Q: What does r2SCAN+rVV10 give for triclinic C$_{12}$H$_{30}$N$_8$O$_6$Pt (space group P$\bar{1}$, #2)?
A: The electron effective mass m$_n$* (density of states) is 4.1 m₀, the effective density of states for electrons at room temperature is 2.1e+20 cm^-3, the energy difference between the first and second conduction bands is 0.43 eV, the hole effective mass m$_h$* is 4.2 m₀, the m$_{dh}$* is 7.6 m₀ and the hole effective density of states (Nv) at room temperature is 5.2e+20 cm^-3.

Task: estimate the r2SCAN+U result for tetragonal Ba$_2$La$_2$Cu$_2$Ti$_2$O$_{11}$ (space group P4/mmm, #123).
Answer: Cu 3d PDOS per atom integrated over occupied states 9.2, mean energy of the filled copper 3d states measured from the valence band edge -3.60 eV, Ti 3d PDOS per atom integrated over occupied states 1.9, mean energy of the filled titanium 3d states measured from the valence band edge -3.60 eV, O 2p PDOS per atom integrated over occupied states 5.0 and mean energy of the filled oxygen 2p states measured from the valence band edge -2.45 eV